r²SCAN+U+rVV10 gives NaCu₂MnBr₆ (C2/c) a field gradient Vzz (Na) of 0.19 ×10²¹ V/m², a field gradient's asymmetry (Na) of 0.75, a quadrupole coupling size (Na) of 0.488 MHz, a highest NQR line (Na) of 0.266 MHz, a field gradient Vzz (Cu) of 2.60 ×10²¹ V/m² and a field gradient's asymmetry (Cu) of 0.52. r2SCAN predicts that Sr6V9O2S22 (P-1) has an effective density of valence states at 300 K of 2e+20 per cm³, a distance to the next valence band of its spin of 0.02 eV and a distance to the valence top of the other spin of 0.27 eV. r2SCAN predicts that Pd₃ZnSb (P2₁/m) has a states at Fermi level with spin-orbit coupling of 0.38 per eV per atom. r²SCAN+D3(BJ) gives Hf4SnS3Se7 (P3m1) (-1.6% uniaxial strain along [1-100]) a calculated smallest direct gap of 1.337 eV. r2SCAN gives HfRhPtZn (I-4m2) an elastic constant (C11) of 258 GPa, an elastic constant (C12) of 168 GPa, an elastic constant (C13) of 168 GPa, an elastic constant (C33) of 288 GPa, an elastic constant (C44) of 97.1 GPa and an elastic constant (C66) of 130 GPa. r2SCAN predicts that CaN (C2/m) (at 600 K) has a median free path (heat carriers) of 7.8 nm and a median speed (heat carriers) of 3.6 km/s. PET-MAD-S 1.6 (machine-learned potential) gives LuScAu₂O₆ (P2/m) (+1.5% biaxial strain parallel to (100)) a volume of 13.8 Å³ per atom. HSE06 predicts that BaSn₂O₃ (C2) has an electronic permittivity of 4.78, a refractive index of 2.19, a birefringence of 0.041, a reflectance below the gap of 0.138 and an electronic polarisability of 17.0 Å³ per formula unit. r²SCAN+rVV10 shifted to the HSE06 gap predicts that SrBi₂S₄ (Pnma) has a refractive index at long wavelengths of 3.05, an electronic permittivity of 9.29, a refractive index at 589 nm of 3.50, a birefringence at long wavelengths of 0.143, a birefringence at 589 nm of 0.235 and an onset of direct absorption at 1 per μm of 2.34 eV. r²SCAN+rVV10 gives a-Si₀.₈₂B₀.₁₈O₀.₂₄N₁.₁₁ (remark: a learned potential made the glass) a harmonic heat capacity (500 K) of 0.994 J/(g K) and a harmonic heat capacity (600 K) of 1.07 J/(g K). MACE-MPA-0 (machine-learned potential) gives TiW₆ (R-3m) a lowest optical phonon at the zone centre (negative if imaginary) of 133.5 cm⁻¹. r²SCAN+rVV10 gives C₁₁H₈F₇N₂O₃PS (Pc) a formation energy of -0.80 eV per atom. r²SCAN+U shifted to the HSE06 gap gives Fr2KMoF6 (Fm-3m) an onset of direct absorption at 10 per μm of 8.11 eV, a direct absorption at 589 nm of 0.00 per μm and an efficiency of an ideal solar cell 0.5 μm thick by direct absorption of 0.0 %. rev-vdW-DF2 predicts that HfSe (R-3m) has a net magnetic moment of 0.00 μB per atom. r²SCAN+rVV10 predicts that P6₃/mmc Ti(0001)/Fm-3m KI(100) (remark: this method failed a lab check: work of separation) has a work of separation of 0.596 J/m². r²SCAN+rVV10 predicts that Tl₂HfSe₃ (P2₁/m) (temp. 300 K) has a median free path (heat carriers) of 11 nm, a median speed (heat carriers) of 1.3 km/s and a median lifetime (heat carriers) of 9.3 ps.